First-principles data

At the DFT (r2SCAN) level, TlCaF5 (space group C2/c) shows a distance to the convex hull of 63 meV atom⁻¹, a cohesion energy of 4.13 eV/atom, a mass per unit volume of 4.78 g/cm3 and a formation energy per atom including spin-orbit coupling of -2.883 eV/atom.

At the r2SCAN+rVV10 level, C21H15NS (space group P-1) shows a valence-band separation E_v1 − E_v2 of 0.00 eV.